Computed values

| crystal | symmetry | system | functional | remark | result |
|---|---|---|---|---|---|
| K2B4O5(OH)4 | Pbcn | - | DFT (r2SCAN) | - | energy above the ground-state hull 0.0 meV atom⁻¹; cohesive energy (E_coh) 5.33 eV/atom; theoretical density 2.19 g/cm³ |
| ThNI | P4/nmm | interstitial N | r²SCAN+rVV10 with HSE06 band edges | - | transition level ε(3+/1+) measured from the VBM 0.99 eV; transition level ε(3+/1+) measured down from the CBM 2.73 eV; transition level ε(1+/0) measured from the VBM 1.32 eV; transition level ε(1+/0) measured down from the CBM 2.39 eV; transition level ε(0/1−) measured from the VBM 1.35 eV; transition level ε(0/1−) measured down from the CBM 2.37 eV |
| Li2V2SeTe3 | P3m1 | at 4 GPa | CHGNet 0.3.0 (machine-learned potential) | - | B0 37 GPa |
| barium iron tantalate | P4/mmm | P4/mmm order with 67% unlike pairs | PBEsol+DMFT | not the ground state | largest long-lived d-shell local moment in the paramagnetic state 4.709 Bohr magnetons; largest unscreened (instantaneous) d-shell local moment 4.735 Bohr magnetons |
| La3Pd5Si | Imma | - | DFT (r2SCAN) | - | bare intraband plasma frequency ħω_p 2.29 eV; smallest principal Drude plasma energy ħω_p 2.05 eV; lowest plasmon energy 10.78 eV; αs (opaque sample) 46 %; daylight transmittance of a 10 nm film 27 %; width of the hyperbolic region 0.00 eV |
| indium antimonate | P21/c | - | DFT (r2SCAN) | - | electron effective mass along b 0.22 m0; effective electron mass m*e (⊥ to that direction) 0.23 m0 |
| LuMoC2 | P63/mmc | - | r²SCAN with the coupling to phonons | - | electronic heat capacity coefficient γel (r2SCAN functional) 10.14 mJ/(mol K²) |
| BiGaAlSe4 | P4/nnc | at 300 K | r²SCAN+rVV10 | - | frequency below which phonons contribute 50% of κL in 100 nm grains 40 1/cm; frequency below which phonons contribute 90% of κL in 100 nm grains 158 1/cm |